According to MACE-MPA-0 (machine-learned potential), hexagonal KInO2 [P6_3/mmc, hexagonal] has a unit cell volume of 121.3 Å³ and a number of formula units Z of 2.

At the SCAN+rVV10 level, Na2Zn2GeSn [P-6m2] shows a unit cell volume (6 atoms) of 121.3 Å³ and a volume per atom of 20.22 Å³.